Rb(N2)(N3) (Pmmn, #59) / r2SCAN+rVV10 / zz component of the Rb electric-field-gradient tensor in its principal axis system 6.32 ×10²¹ V/m² / ηQ(Rb) 0.06 / magnitude of CQ(Rb) 20.4 MHz / highest zero-field quadrupole resonance frequency of the Rb nuclei 10.2 MHz
calcium zirconium ruthenium oxide (Ca2ZrRuO6) (P21/c, #14) / r2SCAN meta-GGA / average net Bader charge per Ca atom 1.60 e / average net Bader charge per Zr atom 2.60 e / average net Bader charge per Ru atom 1.88 e / average net Bader charge per O atom -1.28 e
intermetallic Mg3RhIr2Sn3 (P-62m, #189) / r2SCAN meta-GGA / single-crystal elastic constant C11 216 GPa / single-crystal elastic constant C12 113 GPa / single-crystal elastic constant C13 93.7 GPa / single-crystal elastic constant C33 113 GPa / single-crystal elastic constant C44 59.3 GPa
manganese iridium silicide (Mn2IrSi) (I-4m2, #119) / r2SCAN meta-GGA / electronic density of states N(EF) with SO coupling 0.48 per eV per atom / atomization energy per atom with SOC 4.84 eV/atom